DFT results

| Compound | Space group | System | Theory | Surface electron affinity [eV] |
|---|---|---|---|---|
| Sn4OF6 | P212121 | (001) surface, 8.0 Å film | TASK | 0.88 |
| cubic Mg4P6ON12 (1 0 0) | I-43m, cubic | terminated by a half-occupied layer of P, with Mg2N4 beneath, from the bulk band edges | HSE06 hybrid DFT | 1.77 |
| hexagonal elpasolite Cs2NaAlF6 (10-11) | R-3m, rhombohedral | terminated by 0.5 F (out of 3 F), with F beneath, from the bulk band edges | HSE06 hybrid DFT | -0.42 |
| monoclinic strontium aluminate (SrAl2O4) | C2, monoclinic | (0 0 1) slab, O-terminated, with Sr beneath, from the bulk band edges | HSE06 hybrid DFT | 0.87 |
| CuWO4 | P-1 | (001) surface, ending in half a plane of O over WO2, from the bulk band edges | r2SCAN meta-GGA | 6.41 |
| orthorhombic strontium peroxide (SrO2) | Cmcm, orthorhombic | (1 0 0) slab, 12.9 Å thick film | EV93 | 1.58 |
| orthorhombic La2Se2S (1 0 0) | Cmc2_1, orthorhombic | La2Se2S-terminated, with La2Se2S beneath, from the bulk band edges | HSE06 hybrid DFT | 2.86 |
| trigonal La3Zn3Ge2SbO14 (01-11) | P321, trigonal | La-terminated, with 2 O beneath, from the bulk band edges | r2SCAN meta-GGA | 1.60 |
| orthorhombic RbCuO2 (1 0 0) | Cmcm, orthorhombic | RbCuO2-terminated, with RbCuO2 beneath, from the bulk band edges | HSE06 hybrid DFT | 2.28 |
| SrFe(PO4)F2 | P21/c | (001) surface, ending in O over O (out of SrPO), F, SrP (out of SrPO) and O2F, from the bulk band edges | r2SCAN+U | 5.08 |
| orthorhombic Sr2ZnF6 (0 1 0) | Cmce, orthorhombic | F-terminated, with Zn beneath, from the bulk band edges | HSE06 hybrid DFT | 1.06 |
| monoclinic BaCaGeS4 (0 0 1) | P2_1/m, monoclinic | Ba-terminated, with S beneath, from the bulk band edges | HSE06 hybrid DFT | 0.48 |
| tetragonal GaAlP2 (1 1 2) | P-4m2, tetragonal | GaAlP2-terminated, with GaAlP2 beneath, from the bulk band edges | r2SCAN meta-GGA | 3.86 |
| monoclinic Ba2V3O9 (1 0 0) | P2_1, monoclinic | terminated by O (out of 3 O), with 2 O (out of 3 O) and V beneath, from the bulk band edges | HSE06 hybrid DFT | 4.73 |
| orthorhombic Ba2Se3 (0 1 0) | Cmc2_1, orthorhombic | 13.2 Å thick film | GGA-PBEsol | 2.90 |
| SrBiSe2F | P4/nmm | (111) surface, ending in half a plane of F over Se, from the bulk band edges | r2SCAN+rVV10 | 4.31 |
| trigonal manganese ferrocyanide (Mn2Fe(CN)6) | P-31m, trigonal | (10-10) slab, terminated by 2 N, with Mn beneath, from the bulk band edges | HSE06 hybrid DFT | 2.05 |
| tetragonal strontium copper tungstate (Sr2CuWO6) | I4/m, tetragonal | (1 1 2) slab, terminated by a half-occupied layer of O, with O beneath, from the bulk band edges | HSE06 hybrid DFT | 3.47 |
| triclinic potassium persulfate (K2S2O8) | P-1, triclinic | (1 0 0) slab, K-terminated, with O beneath, from the bulk band edges | HSE06 hybrid DFT | 1.61 |
| orthorhombic Mg4Se3S (0 1 0) | Pmn2_1, orthorhombic | Mg2Se2-terminated, with Mg2SeS beneath, from the bulk band edges | r2SCAN+rVV10 | 3.17 |
| monoclinic BiInS (4 0 -1) | C2/m, monoclinic | Bi-terminated, with InS beneath, from the bulk band edges | r2SCAN+rVV10 | 4.29 |
| monoclinic Cu2Ga2Te3Se (0 0 1) | C2, monoclinic | Cu-terminated, with Te beneath, from the bulk band edges | r2SCAN+rVV10 | 4.08 |